When CaCu4Al8 in I4/mmm is calculated with r2SCAN meta-GGA, the ωp is 4.49 eV, the √⟨v_F²⟩ is 7.43 ×10⁵ m/s, the λ × ρ0 is 19.4 ×10⁻¹⁶ Ω m², the plasma frequency along the direction where it is lowest is 4.42 eV, the largest principal plasma frequency is 4.52 eV and the figure of merit ρλ along the optimal transport axis is 19.1 ×10⁻¹⁶ Ω m².
We ran r2SCAN meta-GGA on Cu2GaBSe4 in I-4 and found that its G is 40.3 GPa, its modulus of elasticity in tension is 104 GPa, its ν is 0.29, its density is 5.63 g/cc, its incompressibility K is 81.4 GPa and its universal elastic anisotropy (AU) is 0.59.
When amorphous Lu2Zr2O7 in contact with GaN is calculated with dielectric-dependent PBE0 (remark: a learned potential made the glass), the calculated forbidden gap width of the dielectric is 5.847 eV.
We ran r2SCAN meta-GGA on the (001) surface of Zr3Cr2Ga6 in Pmmn (ending in 2 Ga over 2 Zr, 2 Ga and Zr) and found that its WF is 3.85 eV.
When a-As0.4S0.35Te0.25 is calculated with r2SCAN+rVV10 (remark: a learned potential made the glass), the specific heat capacity in the harmonic approximation at 100 K is 0.223 J/g·K, the specific heat capacity in the harmonic approximation at 150 K is 0.270 J/g·K, the specific heat capacity in the harmonic approximation at 200 K is 0.295 J/g·K, the specific heat capacity in the harmonic approximation at 250 K is 0.310 J/g·K, the specific heat capacity in the harmonic approximation at 300 K is 0.318 J/g·K and the specific heat capacity in the harmonic approximation at 400 K is 0.328 J/g·K.
When MgAl8O12(NO3)2 in P-3 is calculated with r2SCAN+rVV10, the net magnetic moment μ is 0.00 Bohr magnetons per atom.
We ran DFT-LDA on an Al atom occupying a Pt lattice site (Al_{Pt}) (next to 3 Mg and 6 Sn) in MgPtSn in P-62m (site fraction 1/9) (remark: doubtful: it includes the strain energy of another functional's geometry) and found that its energy of substitution is 2.20 eV.
We ran r2SCAN+rVV10 on Y6C2O in C2/m and found that its energy of exfoliation is 123.3 meV/Å^2, its exfoliation energy is 451 meV per atom, its exfoliation energy for a more favorable stacking order is 124.1 meV/Å^2, its monolayer DOS at EF is 0.45 per eV per atom and its work function W of the 2D sheet is 3.73 eV.
When 1T-rhodium ditelluride is calculated with r2SCAN+rVV10, the hyperbolic bandwidth is 0.00 eV and the interband ε2 averaged over 800–2500 nm is 21.
We ran r2SCAN+U on Na2VO(SO4)2 in P2_12_12_1 and found that its net magnetic moment μ is 0.07 Bohr magnetons per atom.
When Ca2CuHfSe5 in Cmc21 is calculated with r2SCAN meta-GGA, the ωp is 1.76 eV, the √⟨v_F²⟩ is 2.76 ×10⁵ m/s, the λ × ρ0 is 46.6 ×10⁻¹⁶ Ω m², the plasma frequency along the direction where it is lowest is 0.48 eV, the largest principal plasma frequency is 2.50 eV and the figure of merit ρλ along the optimal transport axis is 24.8 ×10⁻¹⁶ Ω m².
We ran r2SCAN+U on BaSrCa3V3O13 in P-3 and found that its G is 37 GPa and its modulus of elasticity in tension is 96 GPa.
When TiFe4Si3 in P4/mmm (600 K) is calculated with r2SCAN meta-GGA, the lattice contribution to the thermal conductivity is 20 W/mK, the phonon thermal conductivity of the isotopically pure crystal is 21 W/mK, the lattice thermal conductivity including grain-boundary scattering (100 nm grains) is 17 W/mK, the lattice thermal diffusivity is 5.5 mm²/s, the constant-volume heat capacity is 3.69 MJ/(m³ K) and the heat-capacity-weighted mean anharmonic linewidth relative to frequency (%) is 0.64.
When MgIn2GeN4 in I-42m is calculated with GGA-PBEsol, the lowest zone-center optical phonon frequency (negative if imaginary) is 138.3 cm⁻¹.
We ran GGA-PBEsol on TiZrTa2N4 in Pmm2 and found that its Debye characteristic temperature from elastic data is 600.3 K.
We ran GFN1-xTB (tight binding) on InAl2P2As in I-4m2 (ε_[110] = -3.6%, uniaxial) and found that its atomic volume is 22.7 Å³/atom.
We ran GGA-PBEsol on RhLi7 in Fm-3m (remark: without LO-TO splitting) and found that its top zone-centre optical mode is 479 cm⁻¹.
We ran r2SCAN+rVV10 on TaMo2Te6 in C2/m and found that its minimum interlayer atom–atom distance is 3.89 angstrom.
When a neutral native K interstitial (K_{i}) in K2Na3AuO4 in C2/m (periodic cell with 30 atoms) is calculated with PBEsol+D3(BJ), the M_tot per cell is 0.998 Bohr magnetons and the largest atomic spin magnetic moment is 0.376 Bohr magnetons.
When C (0001) [P6_3/mmc] on a WS2 (0001) [P6_3/mmc] substrate is calculated with r2SCAN+rVV10 (remark: this method failed a lab check: work of separation), the separation work is 0.37 J/m2.
We ran r2SCAN with spin–orbit coupling on conduction electrons in ZrSn2Se4 in Pbam (remark: The undoped crystal's own electrons and holes change the coefficient by 10 μV/K or more up to 10¹⁸ per cm³ at 600 K and up to 10¹⁹ at 900 K, and the second set's often at heavier doping and lower temperature too. Those values hang on the gap, and on giving electrons and holes the same relaxation time. r2SCAN usually makes a gap too narrow. HSE06 gives these bands a gap of 0.99 eV) and found that its S at carrier concentration 1e+18 cm⁻³ and T = 300 K is -608 uV/K, its S at carrier concentration 1e+19 cm⁻³ and T = 300 K is -410 uV/K, its S at carrier concentration 1e+20 cm⁻³ and T = 300 K is -218 uV/K and its S at carrier concentration 1e+21 cm⁻³ and T = 300 K is -36 uV/K.
When Cs5Am2S4ICl8 in Immm is calculated with r2SCAN+rVV10, the energy above the hull (EAH) is 36 meV per atom, the cohesive energy (E_coh) is 3.60 eV/atom, the density is 4.18 g/cc and the formation energy E_f calculated with spin–orbit coupling (SOC) is -1.946 eV/atom.
We ran r2SCAN+U+rVV10 on NaTlFe2Br8 in C2/m and found that its B0 is 12 GPa.
When Ba3PbO in P6_3/mmc (temperature: 300, bands: hse06) is calculated with derived from Boltzmann transport at a constant relaxation time (r2SCAN's bands fitted to HSE06's, with spin-orbit coupling), and from Boltzmann transport with scattering in proportion to the density of states (r2SCAN's bands fitted to HSE06's, with spin-orbit coupling), the thermopower of the undoped material at 300 K on which the two transport models agree is 0.0 uV/K.